First-principles data

| Formula | Symmetry | System | Method | Result |
|---|---|---|---|---|
| Cr3O4 | I41/amd | at 600 K | r2SCAN+U | lattice thermal conductivity within one 100 nm grain (a) 5.6 W/(m K); lattice thermal conductivity within one 100 nm grain (b) 5.6 W/(m K); lattice thermal conductivity within one 100 nm grain (c) 3.6 W/(m K) |
| Zr2Pt9Cu | P4/mmm | - | r2SCAN | quadrupole coupling size (Cu) 6.25 MHz; highest NQR line (Cu) 3.12 MHz |
| Pb (111) contact to antimonene monolayer | - | - | r2SCAN+rVV10 | unrelaxed work of separation 0.423 J/m²; spacing 3.21 Å; work function of the contact 3.901 eV; change of vacuum level on adding the sheet 0.215 eV |
| Mg2YAg | F-43m | - | PBEsol | elastic constant C44 39.41 GPa; Drude plasma energy (mean over directions) 3.634 eV; resistivity times mean free path, ρλ (mean over directions) 18.94 10⁻¹⁶ Ω m²; Poisson's ratio (Hill average) 0.303; longitudinal speed of sound in a polycrystal 4.376 km/s; transverse speed of sound in a polycrystal 2.324 km/s |